Computed values

CaO6Ta2 in P-31m by r2SCAN meta-GGA -> magnetic moment 0.00 μB/formula unit
As2Se3 in C2/m by r2SCAN+rVV10 -> magnetic moment 0.00 μB/formula unit